Computed values

K10Cd4Si4O17 (space group No. 161) by r2SCAN+rVV10 -> cell volume V (hexagonal axes, 210 atoms) 3404 Å³, volume per atom 16.21 Å³
TaHSe2 (space group No. 160) by r2SCAN+rVV10 -> cell volume V (hexagonal axes, 12 atoms) 203.8 Å³, volume per atom 16.98 Å³
HfSn2SiO8 (space group No. 59) by r2SCAN meta-GGA -> cell volume V (24 atoms) 264.8 Å³
Pb2MgS3 (space group I4/mmm) by r2SCAN meta-GGA -> cell volume V 292.0 Å³, number of formula units Z 2
Zr3N (space group No. 182) by MS1 -> cell volume V (Z = 2) 146.2 Å³, volume per atom 18.27 Å³
YSb2 (space group No. 191) by PET-OMat-S (machine-learned potential) -> cell volume V 81.51 Å³, number of formula units Z 1, volume per atom 27.17 Å³
RbN3 (space group R-3m) by HSE06 hybrid DFT -> cell volume V (hexagonal axes, 12 atoms) 288.4 Å³, volume per atom 24.03 Å³
scheelite SrWO4 (space group No. 88) by DFT (PBEsol) -> cell volume V (Z = 4) 345.3 Å³
CdZnTe2 (space group No. 156) by DFT (PBE) -> cell volume V 131.2 Å³, number of formula units Z 1
CaMgF4 (space group No. 36) by PET-OMat-S+D3(BJ) (machine-learned potential) -> cell volume V (24 atoms) 303.2 Å³, volume per atom 12.63 Å³
Ta5Ti3 (space group Im-3m) by PET-OMat-S (machine-learned potential) -> cell volume V (16 atoms) 283.8 Å³
KNi2In9 (space group No. 191) by PET-OMat-S (machine-learned potential) -> cell volume V 299.3 Å³, number of atoms in the cell 12
Mg2Ga2Se3S2 (space group No. 164) by r2SCAN meta-GGA -> cell volume V (Z = 1) 202.8 Å³
RbKSe5 (space group No. 8) by DFT (PBEsol) -> cell volume V (Z = 2) 402.8 Å³, volume per atom 28.77 Å³
CsHgZnF6 (space group Imma) by r2SCAN meta-GGA -> cell volume V (36 atoms) 631.1 Å³, volume per atom 17.53 Å³
CuBi2CrO6 (space group No. 12) by r2SCAN+rVV10 -> cell volume V (Z = 2) 237.4 Å³, volume per atom 11.87 Å³
VTaSe4 (space group Cmmm) by PET-OMat-S (machine-learned potential) -> cell volume V 272.9 Å³, number of atoms in the cell 12, volume per atom 22.74 Å³
Ba2La2NiAs4 (space group Ibam) by r2SCAN meta-GGA -> cell volume V 1067 Å³, number of atoms in the cell 36
BaSe2 (space group No. 15) by r2SCAN+rVV10 -> cell volume V (12 atoms) 395.6 Å³, volume per atom 32.97 Å³
Rb3In8 (space group I4/mmm) by r2SCAN+rVV10 -> cell volume V 726.2 Å³, number of atoms in the cell 22
PdPtNi6Si8 (space group Pm) by MACE-MPA-0 (machine-learned potential) -> cell volume V (16 atoms) 205.6 Å³, volume per atom 12.85 Å³
WRh8 (space group No. 139) by r2SCAN+D3(BJ) -> cell volume V (18 atoms) 247.4 Å³
Cs2TeSe4 (space group No. 12) by r2SCAN+rVV10 -> cell volume V 491.7 Å³, number of formula units Z 2
MgRu2O8 (space group No. 1) by r2SCAN+rVV10 -> cell volume V (Z = 1) 179.0 Å³, volume per atom 16.27 Å³